First-principles data

[r²SCAN] Y2Ru3Al [P6_3/mmc, No. 194]: electric field gradient V_zz at Y = 0.67 ×10²¹ V/m², electric field gradient asymmetry η at the yttrium nucleus = 0.00, electric field gradient V_zz at Ru = -6.14 ×10²¹ V/m², electric field gradient asymmetry η at the ruthenium nucleus = 0.80, Ru NQCC (absolute value) = 68.3 MHz, highest Ru NQR frequency = 18.7 MHz
[r²SCAN+rVV10] Sr3Ag2Sb4 [C2/m, No. 12]: electric field gradient V_zz at Ag = 4.65 ×10²¹ V/m², electric field gradient asymmetry η at the silver nucleus = 0.28
[r²SCAN+rVV10] C8H20AgBiI5N [P-1, No. 2]: electric field gradient V_zz at N = 0.126 ×10²¹ V/m², electric field gradient asymmetry η at the nitrogen nucleus = 0.89, N NQCC (absolute value) = 0.063 MHz, highest N NQR frequency = 0.061 MHz
[r²SCAN] Sr2BiVO6 [Cmc2_1, No. 36]: electric field gradient V_zz at Sr = -5.28 ×10²¹ V/m², electric field gradient asymmetry η at the strontium nucleus = 0.88, Sr NQCC (absolute value) = 38.9 MHz, highest Sr NQR frequency = 6.06 MHz, electric field gradient V_zz at Bi = -31.3 ×10²¹ V/m², electric field gradient asymmetry η at the bismuth nucleus = 0.38
[r²SCAN+rVV10] RbNiNpSe3 [P2_1/m, No. 11]: electric field gradient V_zz at Rb = -2.60 ×10²¹ V/m², electric field gradient asymmetry η at the rubidium nucleus = 0.33, Rb NQCC (absolute value) = 8.38 MHz, highest Rb NQR frequency = 4.26 MHz, electric field gradient V_zz at Ni = 3.91 ×10²¹ V/m², electric field gradient asymmetry η at the nickel nucleus = 0.84
[r²SCAN] Sc5MgPt6 [Immm]: electric field gradient V_zz at Mg = -0.16 ×10²¹ V/m², electric field gradient asymmetry η at the magnesium nucleus = 0.16, Mg NQCC (absolute value) = 0.769 MHz, highest Mg NQR frequency = 0.230 MHz
[r²SCAN] Li2(OH)I [Pnma, No. 62]: electric field gradient V_zz at I = 8.67 ×10²¹ V/m², electric field gradient asymmetry η at the iodine nucleus = 0.36, I NQCC (absolute value) = 144 MHz, highest I NQR frequency = 42.2 MHz
[r²SCAN] Ba2AgZn [Amm2, No. 38]: electric field gradient V_zz at Ag = -8.56 ×10²¹ V/m², electric field gradient asymmetry η at the silver nucleus = 0.62, electric field gradient V_zz at Zn = -3.49 ×10²¹ V/m², electric field gradient asymmetry η at the zinc nucleus = 0.70, Zn NQCC (absolute value) = 10.3 MHz, highest Zn NQR frequency = 2.86 MHz
[r²SCAN] PtAlIrO6 [P-31c]: electric field gradient V_zz at Al = 0.18 ×10²¹ V/m², electric field gradient asymmetry η at the aluminum nucleus = 0.00, Al NQCC (absolute value) = 0.639 MHz, highest Al NQR frequency = 0.192 MHz, electric field gradient V_zz at O = 11.4 ×10²¹ V/m², electric field gradient asymmetry η at the oxygen nucleus = 0.77
[r²SCAN] LaMgCu17 [R3m]: electric field gradient V_zz at La = 2.81 ×10²¹ V/m², electric field gradient asymmetry η at the lanthanum nucleus = 0.00, La NQCC (absolute value) = 14.0 MHz, highest La NQR frequency = 2.99 MHz, electric field gradient V_zz at Mg = 0.15 ×10²¹ V/m², electric field gradient asymmetry η at the magnesium nucleus = 0.00
[r²SCAN] Pt2NiAl [P4/mmm, No. 123]: electric field gradient V_zz at Ni = 1.29 ×10²¹ V/m², electric field gradient asymmetry η at the nickel nucleus = 0.00, Ni NQCC (absolute value) = 5.05 MHz, highest Ni NQR frequency = 2.52 MHz, electric field gradient V_zz at Al = -0.20 ×10²¹ V/m², electric field gradient asymmetry η at the aluminum nucleus = 0.00
[r²SCAN] LaZnSbO [P4/nmm]: electric field gradient V_zz at La = 12.0 ×10²¹ V/m², electric field gradient asymmetry η at the lanthanum nucleus = 0.00, La NQCC (absolute value) = 59.5 MHz, highest La NQR frequency = 12.8 MHz, electric field gradient V_zz at Zn = -1.19 ×10²¹ V/m², electric field gradient asymmetry η at the zinc nucleus = 0.00
[r²SCAN] Sr3Zn2Sn4 [C2/m, No. 12]: electric field gradient V_zz at Zn = 6.93 ×10²¹ V/m², electric field gradient asymmetry η at the zinc nucleus = 0.22, Zn NQCC (absolute value) = 20.4 MHz, highest Zn NQR frequency = 6.07 MHz
[r²SCAN+U] Zn2VWO6 [P21/c]: electric field gradient V_zz at Zn = -4.83 ×10²¹ V/m², electric field gradient asymmetry η at the zinc nucleus = 0.25, Zn NQCC (absolute value) = 14.2 MHz, highest Zn NQR frequency = 4.22 MHz, electric field gradient V_zz at V = 5.92 ×10²¹ V/m², electric field gradient asymmetry η at the vanadium nucleus = 0.81
[r²SCAN] Mg6Ga3Sn [P2_1/c, No. 14]: electric field gradient V_zz at Sn = 17.2 ×10²¹ V/m², electric field gradient asymmetry η at the tin nucleus = 0.29
[r²SCAN] HfNiRhPd [Pmmm, No. 47]: electric field gradient V_zz at Hf = 2.81 ×10²¹ V/m², electric field gradient asymmetry η at the hafnium nucleus = 0.48, Hf NQCC (absolute value) = 229 MHz, highest Hf NQR frequency = 47.9 MHz, electric field gradient V_zz at Ni = 1.44 ×10²¹ V/m², electric field gradient asymmetry η at the nickel nucleus = 0.19
[r²SCAN] AgPaS3 [Pmc2_1, No. 26]: electric field gradient V_zz at Ag = 3.27 ×10²¹ V/m², electric field gradient asymmetry η at the silver nucleus = 0.63
[r²SCAN+rVV10] Ba5GaI5 [C2/m, No. 12]: electric field gradient V_zz at Ga = 2.52 ×10²¹ V/m², electric field gradient asymmetry η at the gallium nucleus = 0.53, Ga NQCC (absolute value) = 10.4 MHz, highest Ga NQR frequency = 5.45 MHz
[r²SCAN] Li2MoO3(TeO3) [P2_1/c, No. 14]: electric field gradient V_zz at Mo = 9.57 ×10²¹ V/m², electric field gradient asymmetry η at the molybdenum nucleus = 0.65, Mo NQCC (absolute value) = 5.09 MHz, highest Mo NQR frequency = 1.43 MHz, electric field gradient V_zz at Te = -49.6 ×10²¹ V/m², electric field gradient asymmetry η at the tellurium nucleus = 0.33
[r²SCAN] MoAlSi [P3_212, No. 153]: electric field gradient V_zz at Mo = -5.22 ×10²¹ V/m², electric field gradient asymmetry η at the molybdenum nucleus = 0.12, Mo NQCC (absolute value) = 2.78 MHz, highest Mo NQR frequency = 0.831 MHz, electric field gradient V_zz at Al = -2.19 ×10²¹ V/m², electric field gradient asymmetry η at the aluminum nucleus = 0.08
[r²SCAN] CsV3O6(SeO3)2 [P6_3, No. 173]: electric field gradient V_zz at Cs = -0.122 ×10²¹ V/m², electric field gradient asymmetry η at the cesium nucleus = 0.00, Cs NQCC (absolute value) = 0.010 MHz, highest Cs NQR frequency = 0.002 MHz, electric field gradient V_zz at V = -6.42 ×10²¹ V/m², electric field gradient asymmetry η at the vanadium nucleus = 0.62
[r²SCAN+U] LaCoRuO6 [P312, No. 149]: electric field gradient V_zz at O = -4.44 ×10²¹ V/m², electric field gradient asymmetry η at the oxygen nucleus = 0.53, O NQCC (absolute value) = 2.75 MHz, highest O NQR frequency = 0.786 MHz
[r²SCAN+rVV10] Pd3AuBi6Sb2 [R-3, No. 148]: electric field gradient V_zz at Pd = -1.39 ×10²¹ V/m², electric field gradient asymmetry η at the palladium nucleus = 0.43, Pd NQCC (absolute value) = 22.1 MHz, highest Pd NQR frequency = 6.42 MHz, electric field gradient V_zz at Bi = -14.6 ×10²¹ V/m², electric field gradient asymmetry η at the bismuth nucleus = 0.66
[r²SCAN] K2NaInH6 [Fm-3m, No. 225]: electric field gradient V_zz at K = 0.00 ×10²¹ V/m², electric field gradient V_zz at Na = 0.00 ×10²¹ V/m², electric field gradient V_zz at In = 0.00 ×10²¹ V/m², electric field gradient V_zz at H = 0.50 ×10²¹ V/m², electric field gradient asymmetry η at the hydrogen nucleus = 0.00, H NQCC (absolute value) = 0.035 MHz
[r²SCAN] Ta3IrN [Cmcm, No. 63]: electric field gradient V_zz at N = 0.64 ×10²¹ V/m², electric field gradient asymmetry η at the nitrogen nucleus = 0.34, N NQCC (absolute value) = 0.318 MHz, highest N NQR frequency = 0.265 MHz
[r²SCAN] La2NiPdC [P4/mmm, No. 123]: electric field gradient V_zz at La = -30.1 ×10²¹ V/m², electric field gradient asymmetry η at the lanthanum nucleus = 0.22, La NQCC (absolute value) = 150 MHz, highest La NQR frequency = 32.0 MHz, electric field gradient V_zz at Ni = -6.39 ×10²¹ V/m², electric field gradient asymmetry η at the nickel nucleus = 0.00
[r²SCAN] Ca4PdGe3 [Pmm2]: electric field gradient V_zz at Pd = -5.66 ×10²¹ V/m², electric field gradient asymmetry η at the palladium nucleus = 0.42, Pd NQCC (absolute value) = 90.3 MHz, highest Pd NQR frequency = 26.2 MHz
[r²SCAN] CaLa2InC [P4/mmm]: electric field gradient V_zz at C = 0.24 ×10²¹ V/m², electric field gradient asymmetry η at the carbon nucleus = 0.00
[r²SCAN+rVV10] CsRb2CuO2 [I4/mmm, No. 139]: electric field gradient V_zz at Cs = 11.7 ×10²¹ V/m², electric field gradient asymmetry η at the cesium nucleus = 0.00, Cs NQCC (absolute value) = 0.973 MHz, highest Cs NQR frequency = 0.209 MHz, electric field gradient V_zz at Rb = 5.17 ×10²¹ V/m², electric field gradient asymmetry η at the rubidium nucleus = 0.00
[r²SCAN] BaNiRhCu [R3m, No. 160]: electric field gradient V_zz at Ba = -16.8 ×10²¹ V/m², electric field gradient asymmetry η at the barium nucleus = 0.00, Ba NQCC (absolute value) = 95.9 MHz, highest Ba NQR frequency = 47.9 MHz, electric field gradient V_zz at Ni = -5.63 ×10²¹ V/m², electric field gradient asymmetry η at the nickel nucleus = 0.00
[r²SCAN] LaRe4GeSi [Amm2, No. 38]: electric field gradient V_zz at La = -6.40 ×10²¹ V/m², electric field gradient asymmetry η at the lanthanum nucleus = 0.33, La NQCC (absolute value) = 31.9 MHz, highest La NQR frequency = 6.76 MHz, electric field gradient V_zz at Ge = 5.72 ×10²¹ V/m², electric field gradient asymmetry η at the germanium nucleus = 0.05
[r²SCAN] MgMnP [Pnma, No. 62]: electric field gradient V_zz at Mg = -0.90 ×10²¹ V/m², electric field gradient asymmetry η at the magnesium nucleus = 0.33, Mg NQCC (absolute value) = 4.31 MHz, highest Mg NQR frequency = 1.27 MHz, electric field gradient V_zz at Mn = 1.98 ×10²¹ V/m², electric field gradient asymmetry η at the manganese nucleus = 0.41